At the r2SCAN meta-GGA level, La2Rh3Sn5 (Ibam) shows a number of electrons in occupied 5s states per Sn atom of 1.3, a centre of gravity of the occupied Sn 5s states with respect to the Fermi energy of -7.69 eV, a number of electrons in occupied 5p states per Sn atom of 2.6 and a centre of gravity of the occupied Sn 5p states with respect to the Fermi energy of -2.98 eV.

According to r2SCAN meta-GGA, monoclinic MnCoPt$_{6}$ (C2/m) has a number of electrons in occupied 3d states per Mn atom of 5.5, a centre of gravity of the occupied Mn 3d states with respect to the Fermi energy of -2.83 eV, a number of electrons in occupied 3d states per Co atom of 7.5, a centre of gravity of the occupied Co 3d states with respect to the Fermi energy of -2.89 eV, a number of electrons in occupied 5d states per Pt atom of 9.0 and a centre of gravity of the occupied Pt 5d states with respect to the Fermi energy of -3.48 eV.

According to r²SCAN+rVV10, PbSnAt4 (P2/m) has a number of electrons in occupied 5p states per Sn atom of 1.8, a barycentre of the filled part of the Sn 5p band referenced to the valence band edge E$_{v}$ of -3.06 eV, a number of electrons in occupied 6p states per At atom of 5.2 and a barycentre of the filled part of the At 6p band referenced to the valence band edge E$_{v}$ of -2.01 eV.

At the r2SCAN meta-GGA level, RbCrO3Cl (P21/c) shows a number of electrons in occupied 2p states per O atom of 4.6 and a barycentre of the filled part of the O 2p band referenced to the valence band edge E$_{v}$ of -1.82 eV.

At the r2SCAN meta-GGA level, tetragonal SrRh$_{2}$O$_{4}$ (I4$_{1}$) shows a number of electrons in occupied 4d states per Rh atom of 7.3, a centre of gravity of the occupied Rh 4d states with respect to the Fermi energy of -2.93 eV, a number of electrons in occupied 2p states per O atom of 4.9 and a centre of gravity of the occupied O 2p states with respect to the Fermi energy of -3.89 eV.

At the r2SCAN meta-GGA level, rhombohedral BaMg$_{4}$AgIn$_{2}$ (R$\bar{3}$m) shows a number of electrons in occupied 5p states per Ba atom of 6.0, a centre of gravity of the occupied Ba 5p states with respect to the Fermi energy of -14.03 eV, a number of electrons in occupied 4d states per Ag atom of 9.9, a centre of gravity of the occupied Ag 4d states with respect to the Fermi energy of -5.47 eV, a number of electrons in occupied 5s states per In atom of 1.6 and a centre of gravity of the occupied In 5s states with respect to the Fermi energy of -5.64 eV.

According to r2SCAN meta-GGA, tetragonal Fe$_{2}$NiAuN (P4/mmm) has a number of electrons in occupied 2p states per N atom of 4.4 and a centre of gravity of the occupied N 2p states with respect to the Fermi energy of -6.36 eV.

According to r2SCAN meta-GGA, La2RhB10 (Pbam) has a number of electrons in occupied 2p states per B atom of 2.4 and a centre of gravity of the occupied B 2p states with respect to the Fermi energy of -4.85 eV.

At the r²SCAN+rVV10 level, K4Pa3USe8 (R-3m, rhombohedral) shows a number of electrons in occupied 5f states per U atom of 3.1, a centre of gravity of the occupied U 5f states with respect to the Fermi energy of -0.88 eV, a number of electrons in occupied 4p states per Se atom of 4.6 and a centre of gravity of the occupied Se 4p states with respect to the Fermi energy of -3.80 eV.

At the r2SCAN meta-GGA level, orthorhombic Mg$_{2}$PdPt$_{5}$ (Pbam) shows a number of electrons in occupied 4d states per Pd atom of 9.4, a centre of gravity of the occupied Pd 4d states with respect to the Fermi energy of -2.96 eV, a number of electrons in occupied 5d states per Pt atom of 9.1 and a centre of gravity of the occupied Pt 5d states with respect to the Fermi energy of -3.25 eV.

According to r2SCAN meta-GGA, Cu2Au8Ga (C2/m) has a number of electrons in occupied 4p states per Ga atom of 2.4 and a centre of gravity of the occupied Ga 4p states with respect to the Fermi energy of -4.40 eV.

According to r²SCAN+rVV10, Tl2PbGeS4 (P21/c) has a number of electrons in occupied 6s states per Tl atom of 1.9, a barycentre of the filled part of the Tl 6s band referenced to the valence band edge E$_{v}$ of -4.05 eV, a number of electrons in occupied 6p states per Tl atom of 0.9, a number of electrons in occupied 6s states per Pb atom of 1.9, a barycentre of the filled part of the Pb 6s band referenced to the valence band edge E$_{v}$ of -6.73 eV and a number of electrons in occupied 6p states per Pb atom of 1.5.